Calculations on Cu1 In1 Mg1 in P-62m with r²SCAN yield a mean Bader basin volume (Mg) of 6.5 Å³, a mean Bader basin volume (Cu) of 21.7 Å³ and a mean Bader basin volume (In) of 26.1 Å³.
With r²SCAN+rVV10, we obtain for Ga4GeSe7 in Pc a mean Bader basin volume (Ga) of 14.4 Å³, a mean Bader basin volume (Ge) of 26.7 Å³ and a mean Bader basin volume (Se) of 32.3 Å³.
Calculations on SrLa3P4 in P2/c with r²SCAN+rVV10 yield a mean Bader basin volume (Sr) of 19.3 Å³, a mean Bader basin volume (La) of 22.5 Å³ and a mean Bader basin volume (P) of 34.4 Å³.
Calculations on Ge2 La3 Zn3 in Cmcm with r²SCAN yield a mean Bader basin volume (La) of 25.0 Å³, a mean Bader basin volume (Zn) of 22.7 Å³ and a mean Bader basin volume (Ge) of 27.3 Å³.
Calculations on Ba1 Ir1 O6 Te1 in P312 with r²SCAN yield a mean Bader basin volume (Ba) of 26.1 Å³, a mean Bader basin volume (Ir) of 12.7 Å³, a mean Bader basin volume (Te) of 9.2 Å³ and a mean Bader basin volume (O) of 15.2 Å³.
With r²SCAN+rVV10, we obtain for UO2(OH)2 in Pbca a mean Bader basin volume (U) of 15.0 Å³, a mean Bader basin volume (O) of 16.7 Å³ and a mean Bader basin volume (H) of 1.8 Å³.
With r²SCAN, we obtain for HfNi3 in R-3m a mean Bader basin volume (Hf) of 12.1 Å³ and a mean Bader basin volume (Ni) of 12.7 Å³.
Calculations on Fe10 V2 Y1 in Immm with r²SCAN yield a mean Bader basin volume (Y) of 14.3 Å³, a mean Bader basin volume (V) of 11.8 Å³ and a mean Bader basin volume (Fe) of 13.7 Å³.
Calculations on HfPdAu in C2/m with r²SCAN yield a mean Bader basin volume (Hf) of 12.8 Å³, a mean Bader basin volume (Pd) of 18.9 Å³ and a mean Bader basin volume (Au) of 21.0 Å³.
With r²SCAN, we obtain for Mn in I4/mmm a mean Bader basin volume (Mn) of 14.9 Å³.
Calculations on Ce1 Os2 Si2 in I4/mmm with r²SCAN yield a mean Bader basin volume (Ce) of 18.8 Å³, a mean Bader basin volume (Os) of 21.2 Å³ and a mean Bader basin volume (Si) of 12.4 Å³.
With r²SCAN+rVV10, we obtain for Br8 Ce1 Cs1 Hg2 in P-1 a mean Bader basin volume (Cs) of 40.1 Å³, a mean Bader basin volume (Ce) of 20.8 Å³, a mean Bader basin volume (Hg) of 23.8 Å³ and a mean Bader basin volume (Br) of 38.5 Å³.
Calculations on Li2CdNpF8 in I-4 with r²SCAN+U yield a mean Bader basin volume (Li) of 3.1 Å³, a mean Bader basin volume (Cd) of 13.3 Å³, a mean Bader basin volume (Np) of 15.1 Å³ and a mean Bader basin volume (F) of 14.0 Å³.
Calculations on Ca1 Co2 F8 Mg1 in Cmmm with r²SCAN+U yield a mean Bader basin volume (Ca) of 11.4 Å³, a mean Bader basin volume (Mg) of 4.6 Å³, a mean Bader basin volume (Co) of 9.5 Å³ and a mean Bader basin volume (F) of 14.2 Å³.
Calculations on inverse Heusler Fe2CrGa with r²SCAN yield a mean Bader basin volume (Fe) of 12.6 Å³, a mean Bader basin volume (Cr) of 11.4 Å³ and a mean Bader basin volume (Ga) of 14.1 Å³.
Calculations on PrPtGa in Pnma with r²SCAN yield a mean Bader basin volume (Pr) of 19.9 Å³, a mean Bader basin volume (Pt) of 26.6 Å³ and a mean Bader basin volume (Ga) of 16.7 Å³.
Calculations on Cs2CrH5 in P4/mmm with r²SCAN yield a mean Bader basin volume (Cs) of 36.9 Å³, a mean Bader basin volume (Cr) of 11.7 Å³ and a mean Bader basin volume (H) of 12.1 Å³.
Calculations on Ag2 Rh1 Sr2 in C2/m with r²SCAN yield a mean Bader basin volume (Sr) of 21.2 Å³, a mean Bader basin volume (Rh) of 27.6 Å³ and a mean Bader basin volume (Ag) of 30.8 Å³.
With r²SCAN, we obtain for La2 O9 Si1 Ti2 in C2/m a mean Bader basin volume (La) of 18.2 Å³, a mean Bader basin volume (Ti) of 6.8 Å³, a mean Bader basin volume (Si) of 2.8 Å³ and a mean Bader basin volume (O) of 13.5 Å³.
With r²SCAN+rVV10, we obtain for Mn1 Np1 S5 Sn2 in Cmc2_1 a mean Bader basin volume (Mn) of 13.5 Å³, a mean Bader basin volume (Np) of 19.1 Å³, a mean Bader basin volume (Sn) of 24.5 Å³ and a mean Bader basin volume (S) of 27.8 Å³.
Calculations on Bi1 Mg6 Sn3 in Cmc2_1 with r²SCAN yield a mean Bader basin volume (Mg) of 8.7 Å³, a mean Bader basin volume (Sn) of 53.1 Å³ and a mean Bader basin volume (Bi) of 56.3 Å³.
With r²SCAN, we obtain for Ca2 Ga4 Pd3 Sn1 in P-4m2 a mean Bader basin volume (Ca) of 14.3 Å³, a mean Bader basin volume (Pd) of 23.9 Å³, a mean Bader basin volume (Ga) of 18.2 Å³ and a mean Bader basin volume (Sn) of 24.1 Å³.
With r²SCAN, we obtain for Fe1 Ni3 Pt4 in I4/mmm a mean Bader basin volume (Fe) of 9.3 Å³, a mean Bader basin volume (Ni) of 10.1 Å³ and a mean Bader basin volume (Pt) of 16.7 Å³.
With r²SCAN+rVV10, we obtain for Sb3Te2S2 in C2/m a mean Bader basin volume (Sb) of 24.1 Å³, a mean Bader basin volume (Te) of 38.4 Å³ and a mean Bader basin volume (S) of 28.3 Å³.